formula & symmetry & system & experiment & functional & remark & electron effective mass m* [m_0] \\
\hline
FeSeS & Pmn21 & - & - & LDA & - & 1.32 \\
cadmium mercury zinc selenide CdHgZn2Se4 & P-42m & - & - & MS-B86bl & - & 0.06 \\
C3H5NTe2 & P-1 & - & - & rVV10 & doubtful & 1.14 \\
lonsdaleite Si & - & sheared by +2.25% between the [0001] and [1-100] axes & unstrained Si (phase not stated): electron mass = 0.19 m_e (smallest effective mass) & mBJ & doubtful & 0.30 \\